DFT results

At the r²SCAN level, SnGa6Ag8 in R-3 shows an electronic density of states N(E_F) with SO coupling of 0.34 per eV per atom. At the r²SCAN level, Ga2PtLaSi in I4mm shows an electronic density of states N(E_F) with SO coupling of 0.29 per eV per atom. At the r²SCAN+rVV10 level, antiperovskite Nd3PbN in Pm-3m shows an electronic density of states N(E_F) with SO coupling of 0.56 per eV per atom. At the r²SCAN level, RuCrVTa in F-43m shows an electronic density of states N(E_F) with SO coupling of 0.27 per eV per atom and a cohesive energy E_c including the spin-orbit interaction of 5.65 eV/atom. At the r²SCAN level, GaIrMnCr in F-43m shows an electronic density of states N(E_F) with SO coupling of 0.40 per eV per atom. According to r²SCAN, Ga2Pt3Ca in P6/mmm has an electronic density of states N(E_F) with SO coupling of 0.19 per eV per atom. According to r²SCAN, Sn2FeTi6 in P-62m has an electronic density of states N(E_F) with SO coupling of 0.60 per eV per atom. According to r²SCAN, AuLa2O2 in I4/mmm has an electronic density of states N(E_F) with SO coupling of 0.29 per eV per atom. At the r²SCAN+rVV10 level, Ta3MnTe8 in R3m shows an electronic density of states N(E_F) with SO coupling of 0.53 per eV per atom. According to r²SCAN+rVV10, BaSrCu2Sb2 in P-3m1 has an electronic density of states N(E_F) with SO coupling of 0.08 per eV per atom. At the r²SCAN level, TiIrGe in P-62c shows an electronic density of states N(E_F) with SO coupling of 0.35 per eV per atom. At the r²SCAN level, Sn2Pd7Y in I4/mmm shows an electronic density of states N(E_F) with SO coupling of 0.33 per eV per atom. At the r²SCAN level, Ni8Te in I4/mmm shows an electronic density of states N(E_F) with SO coupling of 1.12 per eV per atom. According to r²SCAN, Sc2HfC2 in R-3m has an electronic density of states N(E_F) with SO coupling of 0.41 per eV per atom and a cohesive energy E_c including the spin-orbit interaction of 6.63 eV/atom. According to r²SCAN+rVV10, Pu2RbBr5 in I4/mcm has an electronic density of states N(E_F) with SO coupling of 0.88 per eV per atom. At the r²SCAN level, tetragonal platinum(II) oxide shows an electronic density of states N(E_F) with SO coupling of 0.10 per eV per atom and a cohesive energy E_c including the spin-orbit interaction of 4.38 eV/atom.